Calculated properties

r2SCAN predicts that CoNi2Pt3Al6 (Pm) (on the lattice of CoNi2Cu3Al6) has a magnetization M of 0.09 Bohr magnetons per atom.
r2SCAN+rVV10 predicts that Na2UPu2S6 (C2/m) has a magnetization M of 1.09 Bohr magnetons per atom.
LDA+U gives plutonium trichloride (P63/m) a magnetization M of 1.25 Bohr magnetons per atom.
r2SCAN gives Ti5AlGe3 (P63/mcm) a magnetization M of 0.00 Bohr magnetons per atom.
r2SCAN predicts that La8Ge5P (I-4) has a magnetization M of 0.00 Bohr magnetons per atom.
r2SCAN+rVV10 predicts that matlockite-type SrClF (P4/nmm) has a magnetization M of 0.00 Bohr magnetons per atom.
r2SCAN+rVV10 predicts that SmInS3 (Pnma) (remark: 4f moments left out) has a magnetization M of 0.00 Bohr magnetons per atom.
r2SCAN gives ZnB6N6 (P-1) a magnetization M of 0.00 Bohr magnetons per atom.